DFT results

Ba8Bi5Se [I-4] by DFT-PBEsol => electronic DOS in a window of about ±0.4 eV centered on the Fermi energy 0.650 states/eV per atom
monoclinic ordered In$_{0.75}$Ga$_{0.25}$P$_{0.25}$As$_{0.75}$ [Cm] by DFT-PBEsol => enthalpy of formation -0.2 eV per atom
monoclinic RbPt$_{3}$AlO$_{8}$ (rubidium platinum aluminum oxide) [Cm] by DFT-r2SCAN => average volume per atom 12 Å3/atom
orthorhombic K$_{2}$LiAlP$_{2}$ (potassium lithium aluminum phosphide) [Ibam], Tm incorporated on the Li sublattice (Tm$_{Li}$), growth conditions most conducive to defect formation by r²SCAN with HSE06 band edges => E$_{form}$ at the VBM (q = +2) -0.97 eV, E$_{form}$ at the VBM (q = +1) 0.65 eV, E$_{form}$ at the VBM (q = 0) 3.00 eV, E$_{form}$ at the VBM (q = -1) 5.88 eV, E$_{form}$ at the VBM (q = -2) 9.07 eV
triclinic Mn$_{8}$O$_{10}$Cl$_{3}$ [P1] by r²SCAN+U => effective hole mass along a direction tilted 4° from the c axis 14 m_0
Sr2Pt2Zn [C2/c] by DFT-r2SCAN => real part of the relative permittivity at 633 nm -0.42, ε$_{2}$ at 633 nm 13
hexagonal Re(0001)/orthorhombic Ca$_{2}$SnO$_{4}$(010) by r²SCAN+rVV10 => shortest interatomic distance across the interface 1.79 Å, potential step due to the interface dipole 0.378 eV
cubic intermetallic Ca$_{6}$Ir$_{7}$Al$_{16}$ [Fm$\bar{3}$m] by DFT-r2SCAN => CIELAB lightness 76, a* -1, CIE b* 24, colour coordinate C* (CIELAB) 24
monoclinic C$_{12}$H$_{11}$N$_{3}$ [P2$_{1}$] by r²SCAN+rVV10 => modulus of elasticity in shear 4.9 GPa, Young's modulus of elasticity 13.1 GPa, Poisson ratio 0.33, ρ 1.35 g/cm^3, B 11.9 GPa, universal anisotropic index 7.2
Tl2Zr3OF12 [R-3m], at 300 K by DFT-r2SCAN => κ$_{ph}$ 0.84 W/(m K), k$_{L}$ (no isotope scattering) 0.84 W/(m K), lattice thermal conductivity at a crystallite size of 100 nm 0.81 W/(m K), phonon thermal diffusivity D$_{ph}$ 0.34 mm²/s, volumetric heat capacity at constant volume 2.45 MJ/(m³ K), heat-capacity-weighted anharmonic linewidth-to-frequency ratio in percent 4.1
Au2TeS2 [C2/m], (110) surface by r²SCAN+rVV10 (remark: perhaps lowered by a distortion) => E$_{surf}$ 0.2 J m-2
hexagonal intermetallic NiPtZn$_{3}$Sn$_{2}$ [P6$_{3}$/mmc] by DFT-r2SCAN => nearest-neighbour spacing d(Zn–Zn) 2.42 Å, closest Ni–Zn contact distance 2.44 Å, closest Ni–Sn contact distance 2.63 Å, closest Pt–Zn contact distance 2.65 Å
rhombohedral SrAl$_{2}$O$_{7}$B$_{2}$ [R$\bar{3}$c], holes by r²SCAN+SOC (remark: The holes are so heavy that they may hop rather than move in bands, which the calculation assumes) => thermoelectric power at 600 K and a carrier density of 1e+18 cm⁻³ 845 μV/K, thermoelectric power at 600 K and a carrier density of 1e+19 cm⁻³ 647 μV/K, thermoelectric power at 600 K and a carrier density of 1e+20 cm⁻³ 448 μV/K, thermoelectric power at 600 K and a carrier density of 1e+21 cm⁻³ 249 μV/K
tetragonal intermetallic FeCu$_{4}$Ni$_{4}$ [I4/mmm] by PET-OMat-S (machine-learned potential) => G$_{VRH}$ 70.09 GPa, E$_{VRH}$ 185.2 GPa, C$_{11}$ 291.1 GPa, C$_{12}$ 84.03 GPa, C$_{13}$ 145.1 GPa, C$_{33}$ 224.6 GPa
alpha-beryllium bromide, electrons in the conduction band by HSE06+SOC => thermoelectric power at 600 K and a carrier density of 1e+18 cm⁻³ -548 μV/K, thermoelectric power at 600 K and a carrier density of 1e+19 cm⁻³ -352 μV/K, thermoelectric power at 600 K and a carrier density of 1e+20 cm⁻³ -178 μV/K, thermoelectric power at 600 K and a carrier density of 1e+21 cm⁻³ -82 μV/K
TlAlBr4 [P2/c] by r²SCAN+rVV10 => hull distance 0.0 meV atom⁻¹, cohesive energy of the solid 3.21 eV per atom, ρ 4.60 g/cm^3, formation enthalpy with spin-orbit coupling -1.175 eV per atom